Computed values

monoclinic AgCNS, boron replacing carbon (B<sub>C</sub>), 1 in 8
functional: PBEsol
lattice parameter a: 9.159 Å
cell parameter along the b axis: 7.751 Å
lattice constant c: 7.747 Å
⟨d<sub>NN</sub>⟩ at the dopant site: 1.273 Å
ΔV<sub>atom</sub>/V<sub>atom</sub>: -1.606 %

Pd2Ni4ZnCd5 in I4/mmm, at 4.5 GPa
functional: r²SCAN
lattice parameter a: 4.152 Å
lattice constant c: 20.12 Å
crystallographic density D<sub>x</sub>: 10.29 g/cm3
mean nearest-neighbour distance: 2.630 Å
smallest first-neighbour distance of cadmium: 2.547 Å
maximum distance from Cd to its first-shell neighbors: 3.171 Å